Task: estimate the r2SCAN result for a neutral zinc vacancy in ZnCo2V2 (P4/mbm, No. 127) (30-atom cell, chemical potentials of the pure elements).
Answer: E_f 2.19 eV

Q: What does r2SCAN give for a neutral nitrogen vacancy in Mo3N2 (R-3m, No. 166) (in the nitrogen-rich limit)?
A: The E_f is 2.45 eV.

Q: What does OFR2 give for a neutral indium self-interstitial in InAgLi2Cl6 (R3, No. 146) (30-atom cell, chemical potentials of the pure elements) (remark: doubtful: it includes the strain energy of another functional's geometry)?
A: The E_f is 1.22 eV.

Task: estimate the BEEF-vdW result for a neutral B interstitial in Ca6InO8 (Fm-3m) (30-atom cell, from the pure elements) (remark: doubtful: it includes the strain energy of another functional's geometry).
Answer: E_f -4.55 eV